{"compound": "CsNaCdO2", "space_group": "C2/m", "method": "r2SCAN meta-GGA", "unit cell volume [Å³]": 389.8, "number of atoms in the cell": 20, "volume per atom [Å³]": 19.49}
{"compound": "Ga2Ru", "space_group": "Fddd", "method": "RPBE", "unit cell volume [Å³]": 354.2, "number of atoms in the cell": 24, "volume per atom [Å³]": 14.76}